orthorhombic LiBiMgO$_{4}$ (Imma) by DFT-r2SCAN => total magnetic moment per formula unit 0.00 μB
tetragonal Zn$_{3}$BeTe$_{4}$ (I-42m) by DFT-HSE06 => total magnetic moment per formula unit 0.00 μB